Calculated properties

FeCrS3 (space group C2/m, no. 12) by r2SCAN => magnetic moment 0.00 μB/formula unit
NaLiBi2O6 (space group P-1, no. 2) by r²SCAN+rVV10 => magnetic moment 0.00 μB/formula unit
GdMn4Cu3O12 (space group Im-3) by PBE+U => magnetic moment 7.46 μB/formula unit
SrHg2F8 (space group I422, no. 97) by r2SCAN => magnetic moment 0.00 μB/formula unit
SrAu4In2 (space group I4/mmm, no. 139) by r2SCAN => magnetic moment 0.00 μB/formula unit
ScSnO2 (space group R-3m, no. 166) by r2SCAN => magnetic moment 0.00 μB/formula unit
VFe3 (space group Pm-3n, no. 223) by r2SCAN (remark: doubtful; another spin order may be lower) => magnetic moment 5.56 μB/formula unit
Y2PtP2S (space group R-3m, no. 166) by r²SCAN+rVV10 => magnetic moment 0.00 μB/formula unit
Sn2RuSe6 (space group Pm, no. 6) by r²SCAN+rVV10 => magnetic moment 0.00 μB/formula unit
Mn4Sb3As (space group P-6m2, no. 187) by revTPSS => magnetic moment 13.06 μB/formula unit
Fe2IrPd (space group R-3m, no. 166) by r2SCAN => magnetic moment 0.00 μB/formula unit
melilite Sr2CoSi2O7 by r²SCAN+U => magnetic moment 0.00 μB/formula unit
Y2CoWO6 (space group R-3, no. 148) by r2SCAN (remark: doubtful: the run may have ended in a false, metastable or unconverged electronic or spin state; another spin order may be lower) => magnetic moment 1.09 μB/formula unit
LaGd2SnO (space group P4/mmm) by r2SCAN (remark: not the ground state) => magnetic moment 15.91 μB/formula unit
MnAu3 (space group Pmmn, no. 59) by r2SCAN => magnetic moment 4.4 μB/formula unit
K4RuO4 (space group C2/m) by HSE06 (remark: another spin order may be lower) => magnetic moment 2.00 μB/formula unit
NaH5TeO6 (space group P1, no. 1) by r²SCAN+rVV10 => magnetic moment 0.00 μB/formula unit
Ba2PVN4 (space group P4mm, no. 99) by r2SCAN (remark: another spin order may be lower) => magnetic moment 1.01 μB/formula unit
ytterbium disilicide (space group P6/mmm, no. 191) by r2SCAN => magnetic moment 0.00 μB/formula unit
Hg3B4O8 (space group P-1, no. 2) by r²SCAN+rVV10 => magnetic moment 0.00 μB/formula unit
IrNi12Ga3 (space group P4/mmm, no. 123) by PBEsol (remark: another spin order may be lower) => magnetic moment 3.36 μB/formula unit
Ag3RuCl6 (space group R-3m, no. 166) by r²SCAN+rVV10 => magnetic moment 0.00 μB/formula unit
Cu8GeSi3O16 (space group P-4m2, no. 115) by r²SCAN+U => magnetic moment 0.00 μB/formula unit
K3Y3TcO8 (space group R-3m, no. 166) by r2SCAN => magnetic moment 0.00 μB/formula unit